crystal & space group & theory & result & observed \\
\hline
GdO(OH) & R-3m & r2SCAN+rVV10 & cell volume per atom 12 Å³/atom & - \\
BaCu2O2 & I4/mmm & r2SCAN meta-GGA & calculated band-gap energy 0.0 eV & - \\
NaN3 & R-3m & HSE06 hybrid DFT & calculated minimum direct band gap 5.92 eV; density 1.81 g/cm³; energy relative to competing phases -4 meV per atom & density 1.846 g/cm³ (F5_1, trigonal) \\
Y2NiSi3 & C222_1 & r2SCAN meta-GGA & incompressibility 113 GPa & - \\